crystal; symmetry; functional; F_vib including zero-point energy at 50 K [meV/atom]; F_vib including zero-point energy at 100 K [meV/atom]; F_vib including zero-point energy at 200 K [meV/atom]; F_vib including zero-point energy at 298 K [meV/atom]; F_vib including zero-point energy at 600 K [meV/atom]; F_vib including zero-point energy at 1000 K [meV/atom]
WMoSe2S2; P-3m1; r2SCAN+rVV10; 45; 43; 30; 8; -99; -300